Simulation summary

glassy Se₀.₅₂As₀.₂₉Sb₀.₁In₀.₀₉ | r2SCAN+rVV10 (remark: a learned potential made the glass) | phonon entropy at 300 K: 5.10 k_B per atom | zero-point energy per atom: 24.6 meV per atom